Computed values

crystal, space group, theory, remark, result
BiSbSe2S, "P3m1, No. 156", r²SCAN+D4, -, volume of the conventional unit cell 138.8 Å³; number of formula units Z 1
Al2GeSe, Pmc21, r²SCAN+rVV10, -, unit cell volume (Z = 2) 188.2 Å³
barium monoferrite (BaFe2S4), I4/m, HSE06 hybrid DFT, -, unit cell volume (14 atoms) 338.1 Å³; volume per atom 24.15 Å³
A15 Ta3Sn, -, GGA-PBE, -, conventional cell volume (8 atoms) 151.7 Å³; volume per atom 18.96 Å³
Au3Cd2AsO6, "C2/m, No. 12", r²SCAN+D3(BJ), -, unit cell volume (24 atoms) 333.7 Å³
KF, "Fm-3m, No. 225", rSCAN, -, unit cell volume 148.0 Å³; number of formula units Z 4
Pb2HgSe2Cl2, "C2/m, No. 12", GGA-PBEsol, -, volume of the unit cell 426.8 Å³; number of formula units Z 2
ordered Zr2Sn0.5Ge0.5, "Imma, No. 74", DFT-LDA, -, volume of the unit cell 488.9 Å³; number of atoms in the cell 24
Y3VO7, "C2221, No. 20", r2SCAN meta-GGA, -, unit cell volume 557.9 Å³; number of formula units Z 4
Cd4SSe2Te, I-4m2, r2SCAN meta-GGA, -, unit cell volume 380.4 Å³; number of formula units Z 2; volume per atom 23.78 Å³
Ba20Bi3Sc8O28, P4/mmm, r2SCAN meta-GGA, -, unit cell volume 1212 Å³; number of formula units Z 1
In2AlP3, Imm2, vdW-DF3-opt2, -, volume of the conventional unit cell (12 atoms) 287.6 Å³
Mo2AlSiGe2, Amm2, r²SCAN+rVV10, -, unit cell volume 173.6 Å³; number of formula units Z 2; volume per atom 14.47 Å³
Na3Fe2O5, P1, r2SCAN meta-GGA, -, cell volume (Z = 1) 127.2 Å³
Ag6InAuS4, "R-3, No. 148", PET-OMAD-S (machine-learned potential), -, unit cell volume (hexagonal axes) 699.5 Å³; number of atoms in the cell 36
wittichenite (BiCu3S3), -, r²SCAN+rVV10, -, unit cell volume (28 atoms) 520.8 Å³
Rb2NaV3F12, R-3m, PBE+U, -, "unit cell volume (hexagonal axes, Z = 3) 914.8 Å³; volume per atom 16.94 Å³"
Tl2BaMo2O8, "R-3m, No. 166", r2SCAN meta-GGA, -, cell volume V (hexagonal axes) 701.2 Å³; number of atoms in the cell 39
CrCo5Cu2, "I4/mmm, No. 139", HSE06 hybrid DFT, doubtful: the cell isn't fully relaxed, volume of the conventional unit cell (16 atoms) 198.3 Å³; volume per atom 12.40 Å³
Nb2ZrN3, "P2/m, No. 10", PET-MAD-S 1.6 (machine-learned potential), -, unit-cell volume (Z = 2) 135.2 Å³; volume per atom 11.27 Å³
Mg4ZnCdO6, "C2/m, No. 12", r2SCAN meta-GGA, -, unit cell volume 240.7 Å³; number of formula units Z 2
pyrite-type RuS2, -, "PET-OMat (a learned potential that was trained on PBE), at its own relaxed structure and not DFT's", -, cell volume V 180.4 Å³; number of atoms in the cell 12
LiFeScS3, "Cmc21, No. 36", r²SCAN+rVV10, -, unit-cell volume (24 atoms) 459.1 Å³
WIr2, "C2/m, No. 12", PET-OMAD-S (machine-learned potential), -, volume of the unit cell (12 atoms) 174.3 Å³; volume per atom 14.52 Å³